First-principles data

ZnCaSi in No. 194; r2SCAN; formation energy per atom: -0.5 eV per atom
C5H6N6 in P2/c; r2SCAN+rVV10; formation energy per atom: 0.1 eV per atom
Zr3Nb4N8 in Cm; r2SCAN; formation energy per atom: -1.5 eV per atom
LuNiH4 in Cmcm; r2SCAN; formation energy per atom: -0.5 eV per atom
Sr2FeSi2O7 in P-421m; r2SCAN+U; formation energy per atom: -3.0 eV per atom
CdTlIBr2 in No. 11; r2SCAN+rVV10; formation energy per atom: -0.9 eV per atom
SnZn2AuBa in No. 107; r2SCAN; formation energy per atom: -0.5 eV per atom
KAmO5C in No. 194; r2SCAN; formation energy per atom: -2.2 eV per atom
Ga3PNSb in No. 8; SevenNet-0 (machine-learned potential); formation energy per atom: -0.1 eV per atom
Al2ZnNi3 in No. 164; r2SCAN; formation energy per atom: -0.5 eV per atom
A15 AuNb3; r2SCAN; formation energy per atom: -0.1 eV per atom
GaRhCa in No. 129; r2SCAN; formation energy per atom: -0.8 eV per atom